First-principles data

norsethite barium magnesium carbonate (R-3c, No. 167), Ba vacancy, at the defect's most favorable μ limit
functional: r²SCAN with HSE06 band edges
remark: further charges may be stable
charge-state -1 formation energy (E<sub>F</sub> at the VB maximum): 3.93 eV
charge-state -2 formation energy (E<sub>F</sub> at the VB maximum): 6.06 eV

IBr<sub>4</sub> (P1, No. 1)
functional: r²SCAN+rVV10
formation energy from the elements: 0.0 eV/atom

RuCu$_{2}$AgF$_{8}$ (P$\bar{1}$)
functional: r2SCAN
m<sub>e</sub>*: 2.50 mₑ

Bi<sub>2</sub>O<sub>2</sub>Se (bismuth oxyselenide) (I4/mmm, No. 139)
functional: r²SCAN + SOC
remark: The undoped crystal's own electrons and holes change the coefficient by 10 μV/K or more up to 10¹⁸ per cm³ at 600 K and up to 10¹⁹ at 900 K, and the second set's often at heavier doping and lower temperature too. Those values, of which some even have their sign reversed, hang on the gap, and on giving electrons and holes the same relaxation time. r2SCAN usually makes a gap too narrow. HSE06 gives these bands a gap of 0.82 eV
undoped electrical conductivity over relaxation time along the a axis at 600 K: 0.052 ×10¹⁸ per Ω m s
undoped electrical conductivity over relaxation time along the a axis at 900 K: 0.60 ×10¹⁸ per Ω m s
σ<sub>c</sub>/τ (undoped, 600 K): 0.010 ×10¹⁸ per Ω m s
σ<sub>c</sub>/τ (undoped, 900 K): 0.11 ×10¹⁸ per Ω m s

Sr<sub>2</sub>Bi<sub>2</sub>ZnTi<sub>3</sub>O<sub>12</sub> (Cmm2, No. 35)
functional: r2SCAN
mass per unit volume: 6.17 g/cm³
E<sub>hull</sub> (compound itself excluded from the hull): 49 meV atom⁻¹
cohesive energy (E<sub>coh</sub>): 5.56 eV/atom

RhCuAl<sub>2</sub> (P4/mmm, No. 123)
functional: MACE-MPA-0 (machine-learned potential)
bulk modulus B: 171 GPa

FeNb<sub>4</sub>Se<sub>8</sub> (P6<sub>3</sub>/mmc, No. 194)
functional: r2SCAN
occupation n_3d per Fe atom: 6.4
occupied Fe 3d band center relative to the Fermi level: -3.07 eV
occupation n_4d per Nb atom: 4.2
occupied Nb 4d band center relative to the Fermi level: -2.67 eV
occupation n_4p per Se atom: 4.4
occupied Se 4p band center relative to the Fermi level: -3.40 eV

CuMn<sub>2</sub>O<sub>6</sub> (P-31m, No. 162)
functional: r²SCAN+U+rVV10
theoretical smallest direct band-gap energy E<sub>g</sub>,dir: 0.46 eV

AgAuCl<sub>4</sub> (silver tetrachloroaurate) (C2/c, No. 15), Li substituting for Ag
functional: r²SCAN+rVV10 with HSE06 band edges
zero-phonon line for electron capture in charge state +1: 1.55 eV
relaxation energy E<sub>rel</sub> (electron capture, initial charge +1): 0.40 eV
mean phonon energy of the q → q − 1 electron-capture transition with q = +1: 21 meV
lower limit on the Huang–Rhys factor for electron capture by a center of charge +1: 18.8
classical barrier for nonradiative electron capture in the +1 charge state: 0.83 eV
PL peak position for radiative electron capture by the +1 charge state: 1.15 eV

ScAl<sub>5</sub> (Cmmm, No. 65)
functional: r2SCAN
bulk modulus B: 91 GPa

Ba<sub>2</sub>Ca<sub>2</sub>BiSbS (I4mm, No. 107)
functional: r²SCAN+rVV10
energy above the convex hull: 0.0 meV atom⁻¹
cohesive energy (E<sub>coh</sub>): 4.07 eV/atom
mass per unit volume: 4.80 g/cm³
formation energy per atom including spin-orbit coupling: -1.594 eV/atom

La<sub>3</sub>PuO<sub>4</sub>Cl<sub>4</sub> (Pmm2, No. 25)
functional: r2SCAN
m(Pu): 4.37 Bohr magnetons